Calculated properties

francium strontium fluoride (Fr$_{2}$SrF$_{4}$) [Pbam], (210) face by r2SCAN+rVV10 => γ$_{surf}$ 0.37 J m-2
potassium chromium sulfide (KCr$_{3}$S$_{5}$) [C2/m] by r2SCAN => elastic stiffness C46 -1.8 GPa
KBi2CuS4 [Cmc21], Sn on Bi's site, site 4a at 0 0.35 0.21, in the growth that favours it most by r2SCAN with HSE06 band edges (remark: further charges may be stable) => formation energy (charge +1, Fermi level at VBM) 0.14 eV, formation energy (charge -1, Fermi level at VBM) 1.65 eV
Ti2MoNi [P4/mmm] by r2SCAN => formation energy per atom -0.26 eV/atom
intermetallic MgPd$_{2}$Al [P4/mmm] by r2SCAN => unscreened Drude plasma frequency ħω_p 7.52 eV, smallest principal Drude plasma energy ħω_p 7.44 eV, lowest plasmon frequency 16.03 eV, quasi-static Q$_{LSPR}$ (−ε$_{1}$/ε$_{2}$) at 633 nm 2.5, percentage of solar radiation absorbed by an opaque slab 24 %, luminous transmittance of a 10 nm thick film 59 %
Sn3Ge [I-42d] by HSE12+SOC => DOS within ~0.2 eV of E$_{F}$ 0.403 states/eV per atom
lanthanum nickel antimonide (La$_{2}$Ni$_{2}$Sb) [P4/mbm] by r2SCAN => DOS at the Fermi level 0.73 per eV per atom
lithium indium sulfide (LiInS$_{2}$) [Pna2$_{1}$] by HISS => calculated band gap 3.83 eV [experimental value: band gap = 3.57 eV (298 K)]